First-principles data

We ran r2SCAN on YAlF6 [Fm-3m, #225] and found that its elastic constant (C11) is 254 GPa, its elastic constant (C12) is 23.6 GPa and its elastic constant (C44) is 19.9 GPa.
We ran r2SCAN on VAgAu4 [Pmmm, #47] and found that its elastic constant (C11) is 140 GPa, its elastic constant (C12) is 138 GPa, its elastic constant (C13) is 116 GPa, its elastic constant (C22) is 159 GPa, its elastic constant (C23) is 130 GPa and its elastic constant (C33) is 175 GPa.
We ran r2SCAN on ScPtP [Pnma] and found that its elastic constant (C11) is 159 GPa, its elastic constant (C12) is 129 GPa, its elastic constant (C13) is 109 GPa, its elastic constant (C22) is 252 GPa, its elastic constant (C23) is 122 GPa and its elastic constant (C33) is 328 GPa.
When LaMgNiGe2 [P4/nmm, #129] is calculated with r2SCAN, the elastic constant (C11) is 157 GPa, the elastic constant (C12) is 43.9 GPa, the elastic constant (C13) is 56.7 GPa, the elastic constant (C33) is 145 GPa, the elastic constant (C44) is 66.4 GPa and the elastic constant (C66) is 46.8 GPa.
We ran r2SCAN on SrCuRuO6 [C2, #5] and found that its elastic constant (C44) is 23.7 GPa, its elastic constant (C55) is 36.2 GPa, its elastic constant (C66) is 27.0 GPa, its elastic constant (C15) is 15.7 GPa, its elastic constant (C25) is -15.9 GPa and its elastic constant (C35) is 4.3 GPa.
When Au2SeS [Cm] is calculated with r²SCAN+rVV10 and r²SCAN, the elastic constant (C11) is 36.3 GPa, the elastic constant (C12) is 17.5 GPa, the elastic constant (C13) is 27.8 GPa, the elastic constant (C22) is 115 GPa, the elastic constant (C23) is 29.5 GPa and the elastic constant (C33) is 48.9 GPa.
When C24H30Dy2O18P6 [P-1, #2] is calculated with r²SCAN+rVV10, the elastic constant (C45) is 4.8 GPa, the elastic constant (C46) is -1.0 GPa and the elastic constant (C56) is 1.5 GPa.
When Sc4IrPt2Zn [R-3m] is calculated with r2SCAN, the elastic constant (C11) is 214 GPa, the elastic constant (C12) is 101 GPa, the elastic constant (C13) is 93.8 GPa, the elastic constant (C33) is 216 GPa, the elastic constant (C44) is 52.7 GPa and the elastic constant (C14) is -6.8 GPa.
We ran r2SCAN on Ag3SF [R3, #146] and found that its elastic constant (C11) is 65.1 GPa, its elastic constant (C12) is 42.0 GPa, its elastic constant (C13) is 42.4 GPa, its elastic constant (C33) is 58.4 GPa, its elastic constant (C44) is 12.1 GPa and its elastic constant (C14) is 4.9 GPa.
When Ca2Mn2O7 [P-1] is calculated with r²SCAN+U, the elastic constant (C45) is -4.4 GPa, the elastic constant (C46) is -7.2 GPa and the elastic constant (C56) is -2.0 GPa.
We ran r²SCAN+rVV10 on C8H4O4Sn [C2, #5] and found that its elastic constant (C46) is -2.0 GPa.
We ran r2SCAN on Sr2CaNbO6 [P2_1/c, #14] and found that its elastic constant (C44) is 59.6 GPa, its elastic constant (C55) is 51.3 GPa, its elastic constant (C66) is 56.8 GPa, its elastic constant (C15) is 2.1 GPa, its elastic constant (C25) is -11.1 GPa and its elastic constant (C35) is 13.5 GPa.
We ran r2SCAN on ScTaFeRu [P4mm, #99] and found that its elastic constant (C11) is 363 GPa, its elastic constant (C12) is 101 GPa, its elastic constant (C13) is 83.5 GPa, its elastic constant (C33) is 315 GPa, its elastic constant (C44) is 75.9 GPa and its elastic constant (C66) is 83.7 GPa.
We ran r²SCAN+rVV10 on Y6GaTe3Se2 [C2/m, #12] and found that its elastic constant (C11) is 122 GPa, its elastic constant (C12) is 34.8 GPa, its elastic constant (C13) is 50.5 GPa, its elastic constant (C22) is 121 GPa, its elastic constant (C23) is 50.4 GPa and its elastic constant (C33) is 110 GPa.
When In6S7 [P21/m] is calculated with r2SCAN, the elastic constant (C11) is 78.7 GPa, the elastic constant (C12) is 27.2 GPa, the elastic constant (C13) is 30.9 GPa, the elastic constant (C22) is 94.2 GPa, the elastic constant (C23) is 30.1 GPa and the elastic constant (C33) is 58.9 GPa.
When α-Ga4GeO8 [C2/m] is calculated with r2SCAN, the elastic constant (C46) is -6.3 GPa.
When C9H12Cl2N4 [P-1, #2] is calculated with r²SCAN+rVV10, the elastic constant (C11) is 20.6 GPa, the elastic constant (C12) is 8.5 GPa, the elastic constant (C13) is 12.7 GPa, the elastic constant (C22) is 21.4 GPa, the elastic constant (C23) is 13.8 GPa and the elastic constant (C33) is 28.3 GPa.
We ran r2SCAN on defect chalcopyrite ZnGa2S4 [I-4] and found that its elastic constant (C16) is 1.0 GPa.
When Ag2CdGeS4 [Pna2_1, #33] is calculated with r2SCAN, the elastic constant (C44) is 14.4 GPa, the elastic constant (C55) is 12.9 GPa and the elastic constant (C66) is 14.1 GPa.
When KOH [P2_1/c, #14] is calculated with r2SCAN, the elastic constant (C44) is 24.1 GPa, the elastic constant (C55) is 10.0 GPa, the elastic constant (C66) is 20.5 GPa, the elastic constant (C15) is 7.6 GPa, the elastic constant (C25) is 0.3 GPa and the elastic constant (C35) is -12.3 GPa.
When Ca3Pd4Al7 [C2/m, #12] is calculated with r2SCAN, the elastic constant (C11) is 145 GPa, the elastic constant (C12) is 57.0 GPa, the elastic constant (C13) is 55.7 GPa, the elastic constant (C22) is 158 GPa, the elastic constant (C23) is 67.1 GPa and the elastic constant (C33) is 128 GPa.
We ran r²SCAN+rVV10 on ReNCl4 [I4, #79] and found that its elastic constant (C11) is 22.4 GPa, its elastic constant (C12) is 10.6 GPa, its elastic constant (C13) is 8.5 GPa, its elastic constant (C33) is 64.9 GPa, its elastic constant (C44) is 10.6 GPa and its elastic constant (C66) is 16.6 GPa.
We ran r2SCAN on Sr2CuAl [Amm2, #38] and found that its elastic constant (C44) is 21.9 GPa, its elastic constant (C55) is 8.9 GPa and its elastic constant (C66) is 9.1 GPa.
We ran r2SCAN on Ba2Ge3Si [Fmmm] (remark: elastically unstable) and found that its elastic constant (C44) is 33.6 GPa, its elastic constant (C55) is -12.6 GPa and its elastic constant (C66) is 29.9 GPa.